Calculated properties

crystal & space group & functional & remark & result \\
\hline
orthorhombic Al$_{2}$Zn$_{2}$Fe$_{3}$Mn & Fmmm, #69 & r2SCAN & another spin order may be lower & net magnetic moment 10.29 μB/formula unit \\
monoclinic Co$_{2}$Na$_{7}$CsO$_{6}$ & C2/m, #12 & r2SCAN & - & net moment 0.00 μB per formula unit \\
hexagonal NiAgCo$_{6}$ & P-6m2, #187 & PBEsol & another spin order may be lower & total spin moment 10.83 μB per formula unit \\
Ba3CdSn2 & P-3m1 & r2SCAN & - & total magnetic moment 0.00 μB per formula unit \\
tetragonal MnBaAs & P4/nmm, #129 & PBEsol & other calculations of this phase find no net moment & total magnetic moment 1.82 μB/formula unit \\
orthorhombic NbNi$_{2}$O$_{3}$F$_{3}$ & Pmn2$_{1}$, #31 & r²SCAN+U & - & net moment per formula unit 0.00 μB \\
trigonal NiZn$_{2}$Cu$_{3}$Na$_{3}$O$_{6}$ & P31m, #157 & r2SCAN & another spin order may be lower & net moment 2.02 μB/formula unit \\
orthorhombic Bi$_{2}$Np & Cmce, #64 & HSE06 & other calculations of this phase find no net moment & net moment 3.94 μB per formula unit \\